Calculated properties

Hf2 Mn3 Si1 (space group C2/m) / r²SCAN / avg. Bader charge (Hf): 1.25 e / avg. Bader charge (Mn): -0.46 e / avg. Bader charge (Si): -1.11 e
Ir1 Rh3 Ti4 (space group P4/mmm) / r²SCAN / avg. Bader charge (Ti): 1.46 e / avg. Bader charge (Rh): -1.41 e / avg. Bader charge (Ir): -1.60 e
Ca3C3I2 (space group Cmcm) / r²SCAN / avg. Bader charge (Ca): 1.49 e / avg. Bader charge (C): -0.96 e / avg. Bader charge (I): -0.79 e
Al4 Au2 Pd3 (space group C2/m) / r²SCAN / avg. Bader charge (Pd): -1.25 e / avg. Bader charge (Au): -1.77 e / avg. Bader charge (Al): 1.82 e